| Formula | Symmetry | System | Method | Remark | Result |
|---|---|---|---|---|---|
| zinc indate (ZnIn2O4) | Pnma | - | DFT (r2SCAN) | - | isochoric heat capacity (50 K) 26.6 J/(mol K); isochoric heat capacity (100 K) 63.0 J/(mol K); isochoric heat capacity (200 K) 114.1 J/(mol K); isochoric heat capacity (298 K) 139.3 J/(mol K); isochoric heat capacity (600 K) 163.8 J/(mol K); isochoric heat capacity (1000 K) 170.8 J/(mol K) |
| FeHf6Te2 | P-62m | - | DFT (r2SCAN) | - | energy above hull 28 meV/atom; cohesive energy 5.67 eV/atom; states at Fermi level 0.50 per eV per atom; unenhanced Sommerfeld coefficient 10.62 mJ/(mol K²); density 12.51 g/cm³; formation energy with spin-orbit coupling -0.401 eV/atom |
| triiron boride (Fe3B) | Pnma | - | PBEsol+DMFT | - | electronic heat capacity coefficient γ 43.56 mJ/(mol K²) |
| Ni3Pd4Co2 | C2/m | - | PBEsol+DMFT | - | electronic heat capacity coefficient γ 235.62 mJ/(mol K²) |
| SbOF3 | P2_12_12_1 | - | DFT (r2SCAN) | - | isochoric heat capacity (50 K) 20.0 J/(mol K); isochoric heat capacity (100 K) 48.0 J/(mol K); isochoric heat capacity (200 K) 81.5 J/(mol K); isochoric heat capacity (298 K) 98.0 J/(mol K); isochoric heat capacity (600 K) 116.0 J/(mol K); isochoric heat capacity (1000 K) 121.5 J/(mol K) |
| Ni12La | I4/mmm | - | r²SCAN, quasi-harmonic to first order, at constant pressure, with the electrons' part, if any | - | heat capacity at constant pressure at 300 K by r2SCAN 321 J/(mol K) |
| AgScY2N | P4/mmm | - | DFT (r2SCAN) | - | energy above hull 74 meV/atom; cohesive energy 4.92 eV/atom; states at Fermi level 0.46 per eV per atom; unenhanced Sommerfeld coefficient 5.45 mJ/(mol K²); density 5.61 g/cm³ |
| Co2La2Ge2C | C2/m | - | DFT (r2SCAN) | - | energy above hull 0.0 meV/atom; cohesive energy 5.24 eV/atom; states at Fermi level 0.48 per eV per atom; unenhanced Sommerfeld coefficient 7.98 mJ/(mol K²); density 7.12 g/cm³ |
| Zn6Pt3La2 | P-62m | - | DFT (r2SCAN) | - | energy above hull 55 meV/atom; cohesive energy 3.77 eV/atom; states at Fermi level 0.43 per eV per atom; unenhanced Sommerfeld coefficient 11.0 mJ/(mol K²); density 9.93 g/cm³; formation energy with spin-orbit coupling -0.683 eV/atom |
| amorphous Si50La21B19Ge10 oxide | - | - | r²SCAN+rVV10 | a learned potential made the glass | vibrational entropy at 300 K 2.01 k_B per atom; zero-point energy 95.8 meV/atom |
| HfO2-MgO-La2O3 glass (41 mol% MgO and 2.6 mol% La2O3, balance HfO2) | - | - | r²SCAN+rVV10 | a learned potential made the glass | vibrational entropy at 300 K 2.36 k_B per atom; zero-point energy 67.7 meV/atom |
| Fe13Si2 | C2/m | - | DFT (r2SCAN) | - | energy above hull 0.0 meV/atom; cohesive energy 4.80 eV/atom; states at Fermi level 0.52 per eV per atom; unenhanced Sommerfeld coefficient 18.4 mJ/(mol K²); density 7.53 g/cm³ |
| AlCoSc2 | P4/mmm | at the lattice parameters of Sc2CoIn | PBEsol+DMFT | - | electronic heat capacity coefficient γ 11.536 mJ/(mol K²) |
| Ni3Cr4Sc2C3 | C2/c | - | DFT (r2SCAN) | - | energy above hull 16 meV/atom; cohesive energy 5.15 eV/atom; states at Fermi level 0.63 per eV per atom; unenhanced Sommerfeld coefficient 17.8 mJ/(mol K²); density 6.18 g/cm³ |
| barium aluminum tantalate (Ba2AlTaO6) | Fm-3m | - | DFT (r2SCAN) | - | vibrational entropy (50 K) 12 J/(mol K); vibrational entropy (100 K) 48 J/(mol K); vibrational entropy (200 K) 130 J/(mol K); vibrational entropy (298 K) 202 J/(mol K); vibrational entropy (600 K) 354 J/(mol K); vibrational entropy (1000 K) 476 J/(mol K) |
| Nb2HfTe2 | I4/mmm | - | r²SCAN+rVV10 | - | energy above hull 131 meV/atom; cohesive energy 5.50 eV/atom; states at Fermi level 0.60 per eV per atom; unenhanced Sommerfeld coefficient 7.05 mJ/(mol K²); density 8.96 g/cm³; formation energy with spin-orbit coupling -0.454 eV/atom |